Computed values

Crystal  Space group  Theory  Remark  Total magnetic moment [μB/formula unit]
trigonal VTi2S2Se4  No. 156  LDA  another spin order may be lower  0.60
tetragonal Ga2SiN3  No. 119  r2SCAN  -  0.00
tetragonal LaRhC2  No. 76  PBE  -  0.00
cubic PuGa  No. 221  PBEsol  another spin order may be lower  5.53
orthorhombic Si2O3F2  No. 43  r2SCAN  -  0.00
monoclinic GeTe3  No. 12  r²SCAN+rVV10  -  0.00
tetragonal SmAuSb2  No. 129  r2SCAN  4f moments left out  0.00
orthorhombic Rh3SnSi2  No. 63  r2SCAN  -  0.00